Calculated properties

Formula	Symmetry	Case	Method	Remark	Result
Hf2MnFeIr2Al2	P-4m2	-	r2SCAN	-	DOS at EF with SOC 0.63 per eV per atom; binding energy per atom relative to free atoms (SOC included) 5.69 eV/atom
MgAg4Sb	C2/m	-	r2SCAN	-	reflectivity (450 nm) 68 %; reflectivity (550 nm) 70 %; reflectivity (633 nm) 72 %; reflectivity (650 nm) 73 %
NaLiSe	P4/nmm	-	rMS-RPBEl	-	harmonic average of the effective mass of holes over crystal directions 0.686 mₑ
CsK4CuO2Se	P4/mmm	-1.5% uniaxial strain along [001]	mBEEF	-	volume 29.8 A^3/atom
BaIn2Se4	Fddd	Mg at the In position, site 32h at 0.09 0.3 0.25, in the growth that favours it most	r2SCAN+rVV10 with HSE06 band edges	further charges may be stable	formation energy for EF in the middle of the band gap 0.30 eV
CaYPt2Sb2	P-4m2	-	r2SCAN	with spin-orbit coupling	energy above the convex hull of competing phases 61 meV per atom
K2TcO4	C2/m	-	r2SCAN	-	T_ord (mean field) 8.3 K; Weiss temperature θW -13 K; magnon band width 5.1 meV; highest magnon speed 3.5 km/s
TiPdBi	I4/mmm	-	r2SCAN	-	plasma frequency ωp 5.31 eV; RMS Fermi velocity 5.98 ×10⁵ m/s; ρ0 × λ 11.7 ×10⁻¹⁶ Ω m²; lowest free-carrier plasma energy 2.78 eV; maximum plasma frequency 6.20 eV; ρ0λ along the best axis 9.07 ×10⁻¹⁶ Ω m²
ordered Ba0.5Sr0.5S	P4/mmm	-	r2SCAN+rVV10	-	energy above the convex hull 36 meV per atom; E_coh 5.01 eV/atom; ρ 3.98 g/cm3
Mo5Si2As	Fmmm	spin-orbit: if heavy	r2SCAN with the coupling to phonons	-	γ (r2SCAN, with SOC correction if any) 32.42 mJ/(mol K²)
BaAlO2(O2)	P1	-	r2SCAN	the magnetic order is undecided	magnetic moment per atom 0.08 μB/atom
Au3ZnGa2	Pmmn	-	r2SCAN	-	ρλ along the worst axis 18.0 ×10⁻¹⁶ Ω m²